Computed values

With r²SCAN+U, we obtain for K3Ti8O17 (space group Cm) a mh* along a of 7.4 m0 and a hole effective mass along the b axis of 37 m0.
Calculations on triclinic N2OZr2 (space group P1) with r2SCAN yield a hole mass mh at 10 degrees from [110] of 1.7 m0, a hole mass mh at 17 degrees from [011] of 2.9 m0 and a hole mass mh at 13 degrees from [101] of 4.0 m0.
Calculations on rhombohedral AgF3Ni (space group R-3) with r²SCAN+U yield a hole effective mass mh* in the (001) plane of 5.7 m0 and a c-axis hole mass mh,c of 2.8 m0.
With r2SCAN, we obtain for triclinic Ag2CaF8Zn (space group P-1) an effective mass of holes at 15° to the ac-plane normal of 4.5 m0, a hole effective mass at 14° from the a axis of 6.4 m0 and a mh* (17° from c) of 21 m0.
With r²SCAN+rVV10, we obtain for tetragonal CeI4O12 (space group P4_2/n) a hole effective mass mh* in the (001) plane of 9.6 m0 and a c-axis hole mass mh,c of 1.7 m0.
With r²SCAN+rVV10, we obtain for monoclinic CsPbPuS3 (space group P2_1/m) a hole effective mass along the b axis of 0.48 m0, a hole mass mh at 16 degrees from [10−1] of 18 m0 and a hole mass mh at 7 degrees from [101] of 44 m0.
Calculations on triclinic C30H22F10N2O4 (space group P-1) with r²SCAN+rVV10 yield a hole effective mass at 2° from the b axis of 17 m0 and a hole effective mass at 5° from the a axis of 28 m0.
With r²SCAN+U, we obtain for trigonal Cr2NiO8Pb (space group P-3m1) a hole effective mass mh* in the (001) plane of 3.6 m0 and a c-axis hole mass mh,c of 28 m0.